Within r²SCAN, Ga4Zn3MgSr2 [P-4m2] is found to have a field gradient Vzz (Sr) of 2.85 ×10²¹ V/m², a field gradient's asymmetry (Sr) of 0.36, a quadrupole coupling size (Sr) of 21.0 MHz, a highest NQR line (Sr) of 3.46 MHz, a field gradient Vzz (Mg) of -0.61 ×10²¹ V/m² and a field gradient's asymmetry (Mg) of 0.00.